First-principles data

1. YHBrI [P3̄m1], atomically thin sheet, layer number N = 1: rVV10 hole effective mass mh* harmonically averaged over directions 1.125 m0
2. Ga₄Se₃S [Cm], +1.5% shear, axes [010] and [100]: rev-vdW-DF2 hole effective mass mh* harmonically averaged over directions 0.246 m0, strain energy per atom 0.192 meV per atom, σ_shear 0.171 GPa
3. Ba₃Mg₂Cu₂P₄ [P3̄m1]: TASK hole effective mass mh* harmonically averaged over directions 0.253 m0
4. Hf₂Pt₂S₃Se₅ [P3m1]: HLE17 hole effective mass mh* harmonically averaged over directions 2.020 m0
5. CdAlCl₄ [P1̄]: HSE06+D3 (remark: doubtful) hole effective mass mh* harmonically averaged over directions 3.089 m0
6. Li₂SiO₃ [Cc]: TASK (remark: doubtful) hole effective mass mh* harmonically averaged over directions 7.846 m0
7. PbAg2GeO4 [I222], at 4 GPa: r2SCAN hole effective mass mh* harmonically averaged over directions 0.891 m0
8. Ba₄SbCl₅ [Immm]: vdW-DF-C09 (remark: doubtful) hole effective mass mh* harmonically averaged over directions 0.519 m0
9. Cd3Zn2Te5 [Imm2]: r²SCAN+D3(BJ)-ATM hole effective mass mh* harmonically averaged over directions 0.251 m0
10. Na2AgF3 [Immm]: r2SCAN hole effective mass mh* harmonically averaged over directions 2.013 m0
11. Ca2MoSeO8 [I-4], 1 + 1 superlattice: HSE06 (remark: doubtful) hole effective mass mh* harmonically averaged over directions 3.973 m0
12. CsBa2TaO5 [Immm]: HLE16 (remark: doubtful) hole effective mass mh* harmonically averaged over directions 4.316 m0
13. Au4SnSiS6 [Cm]: r²SCAN+SOC hole effective mass mh* harmonically averaged over directions 0.702 m0
14. Ba2LaSbO6 [R-3]: rSCAN hole effective mass mh* harmonically averaged over directions 7.383 m0
15. HfZr3I8 [R3m]: rev-vdW-DF2 hole effective mass mh* harmonically averaged over directions 0.530 m0
16. C6H6Al2F2O4 [P-1]: rVV10 (remark: doubtful) hole effective mass mh* harmonically averaged over directions 1.816 m0